First-principles data

Crystal  Space group  System  Functional  Remark  Result
C₁₅H₁₃ClN₂OS  P-1  -  r2SCAN+rVV10  -  average QTAIM atomic volume of C 10.1 Å3; average QTAIM atomic volume of H 6.3 Å3; average QTAIM atomic volume of O 13.9 Å3; average QTAIM atomic volume of N 14.0 Å3; average QTAIM atomic volume of S 32.9 Å3; average QTAIM atomic volume of Cl 31.1 Å3
Ti5CN4  R-3m  -  DFT-r2SCAN  without LO-TO splitting  highest-frequency Γ mode without LO–TO splitting 676 cm-1
At1 La3 O4  P4/mmm  -  DFT-HSE06  -  calculated lowest direct bandgap 4.036 eV; median optical excitation energy 8.625 eV
C₄H₁₂Cl₄FeN  Pma2  -  r2SCAN+rVV10 shifted to the HSE06 gap  -  E_onset (direct absorption, α = 1/μm) 3.89 eV; calculated blueshift of the absorption onset from the bandgap 0.10 eV; E_onset (direct absorption, α = 10/μm) 3.95 eV; direct optical absorption coefficient α at λ = 589 nm 0.00 per μm; ideal solar cell efficiency for a 0.5 μm thick absorber with direct absorption only 0.1 %
Ag2 B1 Ga1 Se4  I-4  -  HSEsol  -  mean atomic volume 21.3 Å³/atom
Bi1 In3 K4 O8  R-3m  -  r2SCAN shifted to the HSE06 gap  -  E_onset (direct absorption, α = 1/μm) 3.58 eV; calculated blueshift of the absorption onset from the bandgap 0.95 eV; E_onset (direct absorption, α = 10/μm) 3.70 eV; direct optical absorption coefficient α at λ = 589 nm 0.00 per μm; ideal solar cell efficiency for a 0.5 μm thick absorber with direct absorption only 0.7 %
F1 H1 Sr1  Pnma  -  DFT-r2SCAN  -  formation energy relative to the convex hull 15 meV/atom; E_coh 4.11 eV/atom; ρ 3.64 g/cm^3
Fe3OF5  Pmn21  -  r2SCAN+U  -  bulk modulus divided by modulus of rigidity 3.06; longitudinal sound velocity vL 6.40 km/s; transverse sound velocity 3.05 km/s; average speed of sound 3.43 km/s; Debye temperature 449 K; theoretical minimum κL 1.3 W/m·K
As2 Mn1 S4  C2/m  -  r2SCAN+rVV10  -  hole effective mass along the b axis 1.1 mₑ; mh* (∥ a) 2.9 mₑ; effective mass of holes along c* 24 mₑ
Be1 Cd2 Hg1 Se4  Pmm2  -  DFT-PBEsol  -  G_Hill 19.57 GPa; Hill Young's modulus EH 52.54 GPa; Poisson's ratio (Voigt–Reuss–Hill average) 0.342; longitudinal acoustic velocity (polycrystalline average) 3.615 km/s; speed of sound (shear waves, polycrystal) 1.771 km/s
Ca1 Ga4 Pd8  I4/mmm  -  DFT-r2SCAN  -  Vzz at the Ca nucleus 0.29 ×10²¹ V/m²; electric field gradient asymmetry η at the calcium nucleus 0.00; modulus of the calcium nuclear quadrupole coupling e²Qq/h 0.288 MHz; max. NQR freq. (Ca) 0.062 MHz; Vzz at the Ga nucleus 6.24 ×10²¹ V/m²; electric field gradient asymmetry η at the gallium nucleus 0.12
Co1 Ir4 Rh1  Pmmn  -  DFT-r2SCAN  -  C11 513 GPa; C12 220 GPa; C13 228 GPa; C22 616 GPa; C23 140 GPa; C33 616 GPa
Ga1 Mo2 Na1 O8  C2/c  -  DFT-r2SCAN  -  formation energy relative to the convex hull 1 meV/atom; E_coh 5.30 eV/atom; ρ 3.95 g/cm^3
Mg1 Sr1 Zn10  Pmmm  -  DFT-r2SCAN  -  Re εr at 633 nm wavelength -11; imaginary dielectric function ε2(633 nm) 25
C₁₂H₂₂O₄Pb  P-1  -  r2SCAN+rVV10  -  C45 0.3 GPa; C46 -1.5 GPa; C56 0.6 GPa
SiS2  Pna21  at 300 K  DFT-r2SCAN  -  intragrain lattice thermal conductivity along a for a grain size of 100 nm 4.8 W/m·K; grain-interior phonon thermal conductivity parallel to b at 100 nm grain size 3.5 W/m·K; lattice thermal conductivity along the c axis within a single 100 nm grain 5.3 W/m·K
Ti3Co4Ge4  Immm  -  DFT-r2SCAN  -  mean atomic volume 13.7 Å³/atom
orthorhombic Sr₂VO₄  -  -  r2SCAN+U  -  nearest-neighbour bond length d(V–O) 1.76 Å; nearest-neighbour bond length d(Sr–O) 2.46 Å
CoSeO4·5H2O  P-1  -  r2SCAN+U+rVV10  -  electron density-of-states effective mass 0.48 mₑ; electron effective density of states (Nc) at 300 K 8.3e+18 cm^-3; energy difference from the first conduction band to the next with the same spin 0.34 eV; spin splitting between the conduction band edges 0.07 eV; hole effective mass 23 mₑ; hole density-of-states effective mass 8.2 mₑ
Ga5 Mg3  Cmcm  -  DFT-r2SCAN  -  calculated band gap 0.00 eV
In4 S2 Se3 Te1  Pm  at 4.5 GPa  HSE06+D3(BJ)  -  calculated lowest direct bandgap 0.647 eV; median optical excitation energy 4.747 eV
As1 Au1 Cs2  Cmcm  -  TASK  -  electron effective mass 0.45 mₑ
As2 Mg1 Rb2 Yb1  P-4m2  -  r2SCAN+rVV10  -  electron effective mass 0.50 mₑ
Cu1 Ho2 O5 Sr1  Pnma  -  DFT-r2SCAN  4f levels left out  formation energy relative to the convex hull 28 meV/atom; ρ 7.94 g/cm^3; M_tot (excl. 4f) 0.00 μB per formula unit
Ca1 O6 Te1 Zr1  P-31c  -  DFT-r2SCAN  -  formation energy relative to the convex hull 43 meV/atom; E_coh 5.53 eV/atom; ρ 4.79 g/cm^3; energy of formation including the spin-orbit interaction -2.511 eV/atom
Na6Ni3MnSb2O12  P2  -  r2SCAN+U  -  Vzz at the Mn nucleus 2.94 ×10²¹ V/m²; electric field gradient asymmetry η at the manganese nucleus 0.03; modulus of the manganese nuclear quadrupole coupling e²Qq/h 23.5 MHz; max. NQR freq. (Mn) 7.04 MHz
Co1 Ti1 Zr1  P4/nmm  -  DFT-r2SCAN  -  Re εr at 633 nm wavelength 7.2; imaginary dielectric function ε2(633 nm) 27
Ce1 I1 S1  Pbca  -  r2SCAN+rVV10  -  modulus of the iodine nuclear quadrupole coupling e²Qq/h 239 MHz; max. NQR freq. (I) 64.8 MHz
HgZn7S8  Cm  neutral Hg-on-Zn antisite (site 1 of 7), 32-atom cell, from the pure elements  DFT-PBEsol  -  defect formation enthalpy ΔHf 1.38 eV
Al2 Hf6 Pt1  P-62m  -  DFT-r2SCAN  -  crystal elongation from the Wulff construction 1; flatness of the crystal's equilibrium form 1.03; proportion of the equilibrium particle surface occupied by the dominant facet type 47.9 %; ⟨γ⟩_Wulff 2.02 J m-2; formation energy E_f of 5 nm NPs -0.203 eV/atom; sphericity of the Wulff shape 0.96
Cu1 S5 Sc1 Sn2  Cmc2₁  -  DFT-r2SCAN  -  energy spacing of the two uppermost valence bands 0.00 eV
beta-BeO  -  O-site vacancy (V_{O})  r2SCAN with HSE06 band edges  further charges may be stable  ε(+2/+1) − Ev 3.82 eV; Ec − ε(+2/+1) 5.32 eV; ε(+1/0) − Ev 4.10 eV; donor ionization energy (+1/0) 5.04 eV; ε(0/-2) − Ev 8.09 eV; Ec − ε(0/-2) 1.04 eV